DFT results

compound & symmetry & case & functional & result \\
\hline
cubic ZrGa$_3$ & No. 221 & - & r²SCAN & magnetization M 0.0 μ_B/atom \\
trigonal Ge$_5$Si & No. 156 & +0.75% (11-20) biaxial strain & PBEsol & frequency of the lowest Γ-point optical mode (negative values denote imaginary frequencies) 55.45 cm^-1; lattice thermal conductivity (κ$_{xx}$ + κ$_{yy}$ + κ$_{zz}$)/3 at 300 K 35.50 W/(m·K); lattice thermal conductivity perpendicular to the c axis at 300 K 39.06 W/(m·K); average lattice thermal conductivity of the isotopically pure crystal at 300 K 39.79 W/(m·K) \\
triclinic Cr$_3$TiO$_6$ & No. 1 & - & r2SCAN+rVV10 & atomic volume 10 Å^3/atom \\
trigonal Y$_2$O$_2$Te (yttrium oxytelluride) & No. 164 & - & r²SCAN & E$_{form}$ -3.2 eV per atom \\
monoclinic HfGeSi$_4$N$_8$ & No. 6 & - & PBE & atomic volume 12 Å^3/atom \\
hexagonal GdNiIn & No. 189 & - & r²SCAN & maximum local magnetic moment 7.15 μ_B; μ$_{0M}$ 1.42 T; abs((N_↑ − N_↓)/(N_↑ + N_↓)) at E$_F$ 4 %; energy gain of the FM state over the most stable alternative spin configuration 17 meV per magnetic atom \\
rhombohedral Th$_3$N$_3$H$_2$ & No. 160 & - & r2SCAN+rVV10 & E$_{form}$ -1.5 eV per atom \\
Zr3CN2 & P-3m1 & - & PET-MAD-S 1.6 (machine-learned potential) & atomic volume 12 Å^3/atom \\